Simulation summary

With r2SCAN, we obtain for PV2 (Pnma, No. 62) a mean linear expansion coefficient α at 1000 K of 9.5 10⁻⁶/K.
With r²SCAN+U, we obtain for kotoite-type B2Mn3O6 a mean linear expansion coefficient α at 100 K of 4.0 10⁻⁶/K, a mean linear expansion coefficient α at 200 K of 7.6 10⁻⁶/K, a mean linear expansion coefficient α at 300 K of 8.9 10⁻⁶/K, a mean linear expansion coefficient α at 400 K of 9.6 10⁻⁶/K, a mean linear expansion coefficient α at 500 K of 10.0 10⁻⁶/K and a mean linear expansion coefficient α at 700 K of 10.5 10⁻⁶/K.
Calculations on LiNbO3-type ZnTiO3 (R3c) with r2SCAN yield a mean linear expansion coefficient α at 1000 K of 9.5 10⁻⁶/K and a mean linear expansion coefficient α at 1300 K of 9.6 10⁻⁶/K.
Calculations on O12ScY7 (C2/c, No. 15) with r2SCAN yield a mean linear expansion coefficient α at 1000 K of 8.5 10⁻⁶/K and a mean linear expansion coefficient α at 1300 K of 8.6 10⁻⁶/K.
With r2SCAN, we obtain for EuIrSi3 (I4mm, No. 107) a mean linear expansion coefficient α at 100 K of 5.6 10⁻⁶/K, a mean linear expansion coefficient α at 200 K of 8.7 10⁻⁶/K, a mean linear expansion coefficient α at 300 K of 9.8 10⁻⁶/K, a mean linear expansion coefficient α at 400 K of 10.2 10⁻⁶/K, a mean linear expansion coefficient α at 500 K of 10.5 10⁻⁶/K and a mean linear expansion coefficient α at 700 K of 10.7 10⁻⁶/K.
Calculations on In2Si2O7 (Fd-3m) with r2SCAN yield a mean linear expansion coefficient α at 100 K of 3.5 10⁻⁶/K, a mean linear expansion coefficient α at 200 K of 5.9 10⁻⁶/K, a mean linear expansion coefficient α at 300 K of 7.5 10⁻⁶/K, a mean linear expansion coefficient α at 400 K of 8.4 10⁻⁶/K, a mean linear expansion coefficient α at 500 K of 8.9 10⁻⁶/K and a mean linear expansion coefficient α at 700 K of 9.5 10⁻⁶/K.